compound  space group  method  remark  result
cubic LiZnF$_{3}$  #221  PBE  -  conventional cell volume 65.01 Å³; number of formula units Z 1
Mg2ZnS3  Cc  r2SCAN  -  conventional cell volume 518.9 Å³; number of formula units Z 4
diamond cubic elemental silicon  -  PBEsol  -  conventional cell volume 161.0 Å³; number of atoms in the cell 8
orthorhombic Mg$_{3}$PdCu  #63  r2SCAN  -  conventional cell volume 336.6 Å³; number of formula units Z 4
tetragonal Mg$_{4}$Po$_{3}$Se  #121  r2SCAN  -  conventional cell volume (16 atoms) 541.4 Å³; volume per atom 33.84 Å³
Cu3Au-type ScPt$_{3}$  -  r2SCAN  -  conventional cell volume 63.21 Å³; number of formula units Z 1
tetragonal LaMnCoP$_{2}$  #119  r2SCAN  -  conventional cell volume 159.9 Å³; number of atoms in the cell 10
hexagonal Ni$_{4}$HgGe  #187  PBEsol  -  conventional cell volume (6 atoms) 75.45 Å³
orthorhombic CsCu$_{2}$I$_{3}$  #63  PBEsol  -  conventional cell volume (Z = 4) 802.3 Å³
CaCu5-type LaCu$_{5}$  -  rSCAN  -  conventional cell volume (Z = 1) 93.46 Å³
cubic YbPdCu$_{4}$  #216  r2SCAN+SOC  -  conventional cell volume (Z = 4) 340.6 Å³
ZrSnS2Te2  P-3m1  vdW-DF2  -  conventional cell volume 179.7 Å³; number of atoms in the cell 6; volume per atom 29.96 Å³
hexagonal CaZnSi  #194  r2SCAN  -  conventional cell volume 126.2 Å³; number of atoms in the cell 6
MgZnTe2  P-4m2  r2SCAN  -  conventional cell volume (4 atoms) 124.5 Å³
triclinic TiSSe$_{4}$O$_{12}$  #2  PBEsol  -  conventional cell volume (18 atoms) 247.0 Å³; volume per atom 13.72 Å³
Mg2HfTiAg8  Immm  HSE03  -  conventional cell volume 427.9 Å³; number of formula units Z 2
monoclinic K$_{2}$TeF$_{7}$  #15  r2SCAN  -  conventional cell volume (40 atoms) 658.8 Å³
orthorhombic Cd$_{4}$Zn$_{3}$S$_{7}$  #44  PET-OMAD-S+D3(BJ) (machine-learned potential)  -  conventional cell volume (Z = 2) 603.8 Å³
MnRu8Pt2Pd  Amm2  MACE-MPA-0 (machine-learned potential)  not the ground state  conventional cell volume (24 atoms) 340.7 Å³; volume per atom 14.19 Å³
orthorhombic Zn$_{2}$Cd$_{3}$S$_{3}$Se$_{2}$  #44  MACE-MPA-0 (machine-learned potential)  -  conventional cell volume 501.7 Å³; number of formula units Z 2; volume per atom 25.09 Å³
orthorhombic TiPtSi$_{2}$  #31  PBEsol  -  conventional cell volume (8 atoms) 120.5 Å³
trigonal HfMoSeTe$_{3}$  #156  rev-vdW-DF2  -  conventional cell volume (6 atoms) 157.6 Å³; volume per atom 26.26 Å³
monoclinic K$_{2}$HSI  #11  vdW-DF3-opt1  -  conventional cell volume 293.9 Å³; number of formula units Z 2; volume per atom 29.39 Å³
cubic K$_{2}$SnNbO$_{6}$  #225  MS0  -  conventional cell volume 530.7 Å³; number of atoms in the cell 40
cubic PbHfS$_{3}$  #221  r2SCAN  -  conventional cell volume 120.5 Å³; number of atoms in the cell 5; volume per atom 24.10 Å³
tetragonal Ba$_{2}$TiNbO$_{6}$  #123  PBEsol  -  conventional cell volume (Z = 1) 131.0 Å³; volume per atom 13.10 Å³
monoclinic NiMnTe$_{2}$  #14  r2SCAN+rVV10  -  conventional cell volume (Z = 4) 360.8 Å³
beta-BiFeO3  Pnma  HSE06  not the ground state  conventional cell volume (20 atoms) 240.0 Å³
NaLaTa2O7  P4122  r2SCAN  -  conventional cell volume (Z = 4) 586.1 Å³
In3BN4  Imm2  PBEsol  -  conventional cell volume (16 atoms) 212.5 Å³; volume per atom 13.28 Å³
orthorhombic BaSr$_{2}$As$_{2}$  #62  r2SCAN  -  conventional cell volume 775.6 Å³; number of atoms in the cell 20
tetragonal BAlPSb  #115  r2SCAN  -  conventional cell volume 155.0 Å³; number of formula units Z 2